Computed values

Within r2SCAN+rVV10, LaLi2Se2 (space group P-3m1) is found to have a total magnetic moment of 0.00 μB/formula unit.